DFT results

Q: What does r2SCAN give for tetragonal Sc3As2Te (I4/mmm)?
A: The main component Vzz of the EFG tensor at As is -2.80 ×10²¹ V/m², the asymmetry parameter of the electric field gradient at As is 0.00, the magnitude of CQ(As) is 21.1 MHz, the highest-frequency As NQR line is 10.5 MHz, the main component Vzz of the EFG tensor at Te is 2.25 ×10²¹ V/m² and the asymmetry parameter of the electric field gradient at Te is 0.00.

Q: What does r2SCAN give for cubic Ba2PdTiO6 (Fm-3m)?
A: The main component Vzz of the EFG tensor at Ba is 0.00 ×10²¹ V/m², the main component Vzz of the EFG tensor at Pd is 0.00 ×10²¹ V/m², the main component Vzz of the EFG tensor at Ti is 0.00 ×10²¹ V/m², the main component Vzz of the EFG tensor at O is 13.6 ×10²¹ V/m², the asymmetry parameter of the electric field gradient at O is 0.00 and the magnitude of CQ(O) is 8.40 MHz.

Task: estimate the r2SCAN result for orthorhombic Ce3Pt3In2Sn (Amm2).
Answer: main component Vzz of the EFG tensor at In 4.01 ×10²¹ V/m², asymmetry parameter of the electric field gradient at In 0.48, magnitude of CQ(In) 74.9 MHz, highest-frequency In NQR line 12.2 MHz, main component Vzz of the EFG tensor at Sn 9.44 ×10²¹ V/m² and asymmetry parameter of the electric field gradient at Sn 0.56

Q: What does r2SCAN+rVV10 give for triclinic BaAu2GeSeS3 (P1)?
A: The main component Vzz of the EFG tensor at Ba is -7.27 ×10²¹ V/m², the asymmetry parameter of the electric field gradient at Ba is 0.69, the magnitude of CQ(Ba) is 41.5 MHz, the highest-frequency Ba NQR line is 22.3 MHz and the asymmetry parameter of the electric field gradient at Ge is 0.97.

Task: estimate the r2SCAN result for orthorhombic SrAg5In2 (Immm).
Answer: main component Vzz of the EFG tensor at Sr -2.99 ×10²¹ V/m², asymmetry parameter of the electric field gradient at Sr 0.73, magnitude of CQ(Sr) 22.1 MHz, highest-frequency Sr NQR line 3.51 MHz, main component Vzz of the EFG tensor at In -11.5 ×10²¹ V/m² and asymmetry parameter of the electric field gradient at In 0.57

Q: What does r2SCAN+rVV10 give for rhombohedral Ba2SrZn2Ga2 (R-3m)?
A: The main component Vzz of the EFG tensor at Zn is 8.93 ×10²¹ V/m².

Q: What does r2SCAN+rVV10 give for K3YU2S6 (C2/m)?
A: The main component Vzz of the EFG tensor at Y is 1.65 ×10²¹ V/m² and the asymmetry parameter of the electric field gradient at Y is 0.10.

Task: estimate the r2SCAN result for orthorhombic Y2FeC4 (Ibam).
Answer: main component Vzz of the EFG tensor at Y 4.71 ×10²¹ V/m², asymmetry parameter of the electric field gradient at Y 0.11, main component Vzz of the EFG tensor at Fe -7.54 ×10²¹ V/m² and asymmetry parameter of the electric field gradient at Fe 0.31

Task: estimate the r2SCAN+U result for Li2Mn3CrO8 (C2/m).
Answer: main component Vzz of the EFG tensor at Li -0.031 ×10²¹ V/m², asymmetry parameter of the electric field gradient at Li 0.10, magnitude of CQ(Li) 0.030 MHz, highest-frequency Li NQR line 0.015 MHz, main component Vzz of the EFG tensor at Cr -1.73 ×10²¹ V/m² and asymmetry parameter of the electric field gradient at Cr 0.93

Q: What does r2SCAN give for monoclinic tungsten trioxide (WO3) (P21/c)?
A: The main component Vzz of the EFG tensor at W is 13.5 ×10²¹ V/m² and the asymmetry parameter of the electric field gradient at W is 0.89.

Task: estimate the r2SCAN result for Ag8GeS6 (Pna21).
Answer: main component Vzz of the EFG tensor at Ge 1.49 ×10²¹ V/m², asymmetry parameter of the electric field gradient at Ge 0.48, magnitude of CQ(Ge) 7.04 MHz and highest-frequency Ge NQR line 1.15 MHz

Task: estimate the r2SCAN+rVV10 result for CsTlB2Cl8 (R-3).
Answer: main component Vzz of the EFG tensor at B -0.065 ×10²¹ V/m², asymmetry parameter of the electric field gradient at B 0.00, magnitude of CQ(B) 0.064 MHz and highest-frequency B NQR line 0.032 MHz

Q: What does r2SCAN+rVV10 give for monoclinic NiV2S6 (C2/m)?
A: The main component Vzz of the EFG tensor at Ni is -6.87 ×10²¹ V/m², the asymmetry parameter of the electric field gradient at Ni is 0.21, the magnitude of CQ(Ni) is 26.9 MHz, the highest-frequency Ni NQR line is 13.5 MHz, the main component Vzz of the EFG tensor at V is 2.30 ×10²¹ V/m² and the asymmetry parameter of the electric field gradient at V is 0.13.

Task: estimate the r2SCAN result for tetragonal RbBa2AcF8 (I-4m2).
Answer: main component Vzz of the EFG tensor at Rb -1.34 ×10²¹ V/m², asymmetry parameter of the electric field gradient at Rb 0.00, magnitude of CQ(Rb) 4.32 MHz, highest-frequency Rb NQR line 2.16 MHz, main component Vzz of the EFG tensor at Ac 5.62 ×10²¹ V/m² and asymmetry parameter of the electric field gradient at Ac 0.00

Task: estimate the r2SCAN result for hexagonal Ba4SrIn6 (P-6m2).
Answer: main component Vzz of the EFG tensor at Sr -3.55 ×10²¹ V/m², asymmetry parameter of the electric field gradient at Sr 0.00, magnitude of CQ(Sr) 26.1 MHz and highest-frequency Sr NQR line 4.36 MHz

Task: estimate the r2SCAN result for monoclinic PbCeF6 (P2/c).
Answer: main component Vzz of the EFG tensor at Pb -7.13 ×10²¹ V/m², asymmetry parameter of the electric field gradient at Pb 0.79, main component Vzz of the EFG tensor at Ce -11.7 ×10²¹ V/m² and asymmetry parameter of the electric field gradient at Ce 0.00

Task: estimate the r2SCAN+rVV10 result for Ge2Br3F (C2/m).
Answer: main component Vzz of the EFG tensor at F 11.4 ×10²¹ V/m² and asymmetry parameter of the electric field gradient at F 0.26

Task: estimate the r2SCAN result for orthorhombic TiZn6Al (Cmmm).
Answer: main component Vzz of the EFG tensor at Ti 2.66 ×10²¹ V/m², asymmetry parameter of the electric field gradient at Ti 0.98, magnitude of CQ(Ti) 15.9 MHz, highest-frequency Ti NQR line 3.06 MHz, main component Vzz of the EFG tensor at Al 3.38 ×10²¹ V/m² and asymmetry parameter of the electric field gradient at Al 0.07

Task: estimate the r2SCAN result for hexagonal YFe6Sn6 (P6/mmm).
Answer: main component Vzz of the EFG tensor at Y -0.47 ×10²¹ V/m², asymmetry parameter of the electric field gradient at Y 0.00, main component Vzz of the EFG tensor at Fe 3.22 ×10²¹ V/m² and asymmetry parameter of the electric field gradient at Fe 0.68

Task: estimate the r2SCAN result for triclinic ScMg2In3 (P-1).
Answer: main component Vzz of the EFG tensor at Sc -0.94 ×10²¹ V/m², asymmetry parameter of the electric field gradient at Sc 0.88, magnitude of CQ(Sc) 4.98 MHz and highest-frequency Sc NQR line 0.978 MHz

Task: estimate the r2SCAN+U result for CsPuHCl6 (P1).
Answer: main component Vzz of the EFG tensor at Cs 2.66 ×10²¹ V/m², asymmetry parameter of the electric field gradient at Cs 0.37, magnitude of CQ(Cs) 0.221 MHz, highest-frequency Cs NQR line 0.047 MHz, main component Vzz of the EFG tensor at H 1.46 ×10²¹ V/m² and asymmetry parameter of the electric field gradient at H 0.04

Task: estimate the r2SCAN result for rhombohedral ZnRhF6 (R-3).
Answer: main component Vzz of the EFG tensor at F 18.2 ×10²¹ V/m² and asymmetry parameter of the electric field gradient at F 0.12

Task: estimate the r2SCAN+rVV10 result for monoclinic InZrCl5 (C2/c).
Answer: main component Vzz of the EFG tensor at In -2.83 ×10²¹ V/m², asymmetry parameter of the electric field gradient at In 0.48, magnitude of CQ(In) 52.9 MHz, highest-frequency In NQR line 8.65 MHz, main component Vzz of the EFG tensor at Zr 16.3 ×10²¹ V/m² and asymmetry parameter of the electric field gradient at Zr 0.34

Task: estimate the r2SCAN+rVV10 result for CaIn3Bi2 (C2/c).
Answer: main component Vzz of the EFG tensor at Ca 1.43 ×10²¹ V/m², asymmetry parameter of the electric field gradient at Ca 0.11, magnitude of CQ(Ca) 1.41 MHz, highest-frequency Ca NQR line 0.302 MHz, main component Vzz of the EFG tensor at Bi -32.7 ×10²¹ V/m² and asymmetry parameter of the electric field gradient at Bi 0.24